Calculated properties

r²SCAN+rVV10 gives GaC$_3$H$_7$S$_2$ [P$\bar{1}$] an electron effective mass m$_e$* at 17° to [1$\bar{1}$$\bar{1}$] of 0.53 m_e, an electron effective mass m$_e$* at 3° to [11$\bar{1}$] of 0.73 m_e and an electron effective mass m$_e$* at 20° to [1$\bar{1}$1] of 2.1 m_e.
r2SCAN predicts that Na2AuNpO6 [C2/m] has an effective mass of electrons along the crystallographic b axis of 2.1 m_e and a conduction-band effective mass along c of 2.4 m_e.
r2SCAN predicts that PbLa$_3$O$_6$ [R$\bar{3}$] has a m$_e$* (∥ ab) of 2.0 m_e and a conduction-band effective mass along c of 1.6 m_e.
r2SCAN predicts that Ca$_2$InGaS$_5$ [Cmc2$_1$] has an effective electron mass in the a direction of 0.21 m_e, a conduction-band effective mass along c of 0.78 m_e and an effective mass of electrons along the crystallographic b axis of 1.4 m_e.
r2SCAN predicts that BaAgCd$_2$F$_8$ [P$\bar{1}$] has an effective mass of electrons at an angle of 4° to the crystallographic c axis of 23 m_e and an electron effective mass m* along a direction tilted 7° from the reciprocal axis a* of 31 m_e.
r²SCAN+rVV10 predicts that TaC$_2$H$_6$SeCl$_5$ [Cmc2$_1$] has a conduction-band effective mass along c of 3.5 m_e, an effective electron mass in the a direction of 20 m_e and an effective mass of electrons along the crystallographic b axis of 46 m_e.
r²SCAN+rVV10 predicts that CeSCl [Pbca] has an effective electron mass in the a direction of 26 m_e.
r2SCAN gives Cu$_3$Mo$_2$O$_8$(OH)$_2$ [P$\bar{1}$] an effective electron mass along a direction 16° from [010] of 4.5 m_e, a conduction-band effective mass at 19° from the a axis of 7.7 m_e and an effective mass of electrons at an angle of 19° to the normal of the ab plane of 12 m_e.